DFT results

At the r2SCAN level, CaSc2GaO in P4/mmm shows a volume-normalized absorption cross section of a small nanosphere in water (400–700 nm) of 18 μm²/μm³ and a volume-normalized absorption cross section of a small nanosphere in water (700–1350 nm) of 3.7 μm²/μm³.

According to r2SCAN, Co3Al in Fm-3m has a volume-normalized absorption cross section of a small nanosphere in water (400–700 nm) of 21 μm²/μm³ and a volume-normalized absorption cross section of a small nanosphere in water (700–1350 nm) of 4.4 μm²/μm³.

At the r2SCAN level, Sr4In3Ga in Pmm2 shows a volume-normalized absorption cross section of a small nanosphere in water (400–700 nm) of 30 μm²/μm³ and a volume-normalized absorption cross section of a small nanosphere in water (700–1350 nm) of 6.0 μm²/μm³.

According to r2SCAN+rVV10, Ag3IrI2Cl6 in C2/m has a volume-normalized absorption cross section of a small nanosphere in water (400–700 nm) of 8.6 μm²/μm³ and a volume-normalized absorption cross section of a small nanosphere in water (700–1350 nm) of 13 μm²/μm³.

At the r2SCAN level, TbNi2Sb2 in P4/nmm shows a volume-normalized absorption cross section of a small nanosphere in water (400–700 nm) of 17 μm²/μm³ and a volume-normalized absorption cross section of a small nanosphere in water (700–1350 nm) of 6.8 μm²/μm³.

According to r2SCAN, Y4NiGa12 in Im-3m has a volume-normalized absorption cross section of a small nanosphere in water (400–700 nm) of 10 μm²/μm³ and a volume-normalized absorption cross section of a small nanosphere in water (700–1350 nm) of 3.5 μm²/μm³.

At the r2SCAN level, Ba2Au5Zn5 in Amm2 shows a volume-normalized absorption cross section of a small nanosphere in water (400–700 nm) of 22 μm²/μm³ and a volume-normalized absorption cross section of a small nanosphere in water (700–1350 nm) of 4.6 μm²/μm³.

According to r2SCAN, Ce3Ru4Al12 in P6_3/mmc has a volume-normalized absorption cross section of a small nanosphere in water (400–700 nm) of 13 μm²/μm³ and a volume-normalized absorption cross section of a small nanosphere in water (700–1350 nm) of 4.5 μm²/μm³.

According to r2SCAN, Sc2FeCuC in P4/mmm has a volume-normalized absorption cross section of a small nanosphere in water (400–700 nm) of 17 μm²/μm³ and a volume-normalized absorption cross section of a small nanosphere in water (700–1350 nm) of 8.6 μm²/μm³.

According to r2SCAN, Ca2Pd3AgGe4 in P-4m2 has a volume-normalized absorption cross section of a small nanosphere in water (400–700 nm) of 38 μm²/μm³ and a volume-normalized absorption cross section of a small nanosphere in water (700–1350 nm) of 3.9 μm²/μm³.

According to r2SCAN, SrPd2GaGe in P4/nmm has a volume-normalized absorption cross section of a small nanosphere in water (400–700 nm) of 38 μm²/μm³ and a volume-normalized absorption cross section of a small nanosphere in water (700–1350 nm) of 4.4 μm²/μm³.

At the r2SCAN level, SrAu4In4 in P42/nmc shows a volume-normalized absorption cross section of a small nanosphere in water (400–700 nm) of 16 μm²/μm³ and a volume-normalized absorption cross section of a small nanosphere in water (700–1350 nm) of 3.6 μm²/μm³.

According to r2SCAN, TiCd in P4/nmm has a volume-normalized absorption cross section of a small nanosphere in water (400–700 nm) of 12 μm²/μm³ and a volume-normalized absorption cross section of a small nanosphere in water (700–1350 nm) of 4.7 μm²/μm³.

At the r2SCAN level, Y2Ru in P-62m shows a volume-normalized absorption cross section of a small nanosphere in water (400–700 nm) of 11 μm²/μm³ and a volume-normalized absorption cross section of a small nanosphere in water (700–1350 nm) of 4.6 μm²/μm³.

At the r2SCAN level, Mn2PtZn in F-43m shows a volume-normalized absorption cross section of a small nanosphere in water (400–700 nm) of 16 μm²/μm³ and a volume-normalized absorption cross section of a small nanosphere in water (700–1350 nm) of 8.3 μm²/μm³.

At the r2SCAN+rVV10 level, La3AuN in Ima2 shows a volume-normalized absorption cross section of a small nanosphere in water (400–700 nm) of 27 μm²/μm³ and a volume-normalized absorption cross section of a small nanosphere in water (700–1350 nm) of 7.4 μm²/μm³.